HSE06 predicts that a-Ge–Sb–Se (21 at.% Ge, 18 at.% Sb and 61 at.% Se) (remark: a learned potential made the glass) has a computed gap without tail states of 2.054 eV.
HSE06 gives a-Ge–Si–Se (26 at.% Ge, 7 at.% Si and 67 at.% Se) (remark: a learned potential made the glass) a computed gap without tail states of 2.376 eV.
r2SCAN+D3 gives a-Si–Sb–Te (9 at.% Si, 10 at.% Sb and 81 at.% Te) (remark: a learned potential made the glass) a computed gap without tail states of 0.892 eV.
HSE06 gives amorphous As29Ge12S38.9Se20.1 (remark: a learned potential made the glass) a computed gap without tail states of 2.518 eV.